First-principles data

GGA-PBEsol gives stannite HgCu2SiTe4 in I-42m, tetragonal a volume of the unit cell of 436.9 Å³, a number of formula units Z of 2 and a volume per atom of 27.30 Å³. r2SCAN+rVV10 predicts that Al2Ga3P4Sb in Imm2, orthorhombic has a volume of the unit cell of 435.4 Å³ and a number of formula units Z of 2. r2SCAN+rVV10 gives ordered BiSI0.5Br0.5 in Pmm2, orthorhombic a volume of the unit cell of 196.3 Å³, a number of atoms in the cell of 6 and a volume per atom of 32.72 Å³. r²SCAN gives zirconium tin oxide (ZrSn2O6) in Pbcn, orthorhombic a volume of the unit cell of 435.6 Å³, a number of formula units Z of 4 and a volume per atom of 12.10 Å³. GGA-PBE predicts that MgGa2 intermetallic in P63/mmc, hexagonal has a volume of the unit cell of 115.7 Å³ and a number of atoms in the cell of 6. r²SCAN predicts that zirconium gallium oxide (Zr3GaO) in Cmcm, orthorhombic has a volume of the unit cell (Z = 4) of 339.0 Å³. GGA-PBE predicts that lanthanum yttrium oxide in P3m1, trigonal has a volume of the unit cell (5 atoms) of 76.11 Å³. revPBE predicts that K3P in P63/mmc has a volume of the unit cell of 301.4 Å³, a number of atoms in the cell of 8 and a volume per atom of 37.68 Å³.